| Crystal | Symmetry | Theory | Result |
|---|---|---|---|
| BaCs₂O₄Si | C2/m | DFT (r2SCAN) | volume of the unit cell (Z = 4) 662.7 Å³ |
| SrMgSi3 | I-4m2 | BEEF-vdW | volume of the unit cell (Z = 2) 211.9 Å³ |
| AuIn₃Sn | Cm | DFT-PBE | volume of the unit cell 262.2 Å³; number of atoms in the cell 10 |
| Au₂FeZr₅ | R-3m | DFT (r2SCAN) | volume of the unit cell (hexagonal axes) 480.2 Å³; number of formula units Z 3; volume per atom 20.01 Å³ |
| AlCo₂Si₂ | P-3m1 | rMS-RPBEl | volume of the unit cell (Z = 1) 60.89 Å³; volume per atom 12.18 Å³ |
| Co₂Sn₄Zn | R-3m | DFT (r2SCAN) | volume of the unit cell (hexagonal axes) 400.1 Å³; number of atoms in the cell 21 |
| Magnus' green salt (Cl₂H₆N₂Pt) | - | r2SCAN+rVV10 | volume of the unit cell 506.4 Å³; number of formula units Z 4 |
| AlCl₃Ga₂S₃ | Pc | DFT-PBE | volume of the unit cell 518.8 Å³; number of formula units Z 2; volume per atom 28.82 Å³ |
| NbWCo4 | F-43m | MACE-MPA-0 (machine-learned potential) | volume of the unit cell 296.8 Å³; number of formula units Z 4 |
| AgCu2InSe4 | I-42m | hybrid DFT (HSE06) | volume of the unit cell (16 atoms) 382.7 Å³ |
| CoGaHf | P-62m | DFT (r2SCAN) | volume of the unit cell (Z = 3) 135.7 Å³ |
| CdLuOP | R-3m | DFT-PBEsol | volume of the unit cell (hexagonal axes, Z = 6) 413.2 Å³ |